{"formula": "Sb2SiZn", "sg": "I-42d", "xc": "r²SCANh", "cell volume V [Å³]": 437.1, "number of atoms in the cell": 16}
{"formula": "H3LaPt", "sg": "Cmcm", "xc": "r2SCAN meta-GGA", "volume of the unit cell (20 atoms) [Å³]": 239.4, "volume per atom [Å³]": 11.97}
{"formula": "TaW", "sg": "Cmmm", "xc": "GGA-PBE", "cell volume V (4 atoms) [Å³]": 68.17}
{"formula": "BaH7Ir", "sg": "Imm2", "xc": "r2SCAN meta-GGA", "unit cell volume [Å³]": 215.3, "number of atoms in the cell": 18}